Computed values

- KAuF6 (R-3): vdW-DF-C09 C13 11.80 GPa, C33 65.81 GPa, C44 12.03 GPa, ν_VRH 0.262, longitudinal sound velocity vl (polycrystalline) 3.073 km/s, polycrystalline transverse sound velocity 1.744 km/s
- Bi14Mo5O36 (C2), V on Mo's site, site 4c at 0.16 0.52 0.9: r2SCAN with HSE06 band edges (remark: further charges may be stable) E(3+/+) - E_VBM 0.82 eV, E_CBM - E(3+/+) 2.82 eV
- RbSnPO4 (P21/m): r²SCAN energy separation between the two highest valence bands 0.47 eV
- Li4Ga (R-3m): r²SCAN zz component of the Ga electric-field-gradient tensor in its principal axis system -2.80 ×10²¹ V/m², η of the EFG at Ga 0.01, absolute value of the nuclear quadrupole coupling constant of gallium 11.6 MHz, highest NQR transition frequency for Ga 5.79 MHz